Calculated properties

Q: What does PET-MAD-S 1.6 (machine-learned potential) give for Sc₅N₄P in I4/m, no. 87?
A: The cell volume V is 255.0 Å³ and the number of atoms in the cell is 20.

Q: What does DFT (PBE) give for ZrSiO₄ in I4₁/amd, no. 141?
A: The cell volume V is 268.9 Å³, the number of atoms in the cell is 24 and the volume per atom is 11.20 Å³.

Task: estimate the rVV10 result for InAlTe₃ in C2/m, no. 12.
Answer: cell volume V (20 atoms) 684.9 Å³ and volume per atom 34.24 Å³

Task: estimate the DFT (r2SCAN) result for Ni₃GeP in Cm, no. 8.
Answer: cell volume V (Z = 4) 241.4 Å³ and volume per atom 12.07 Å³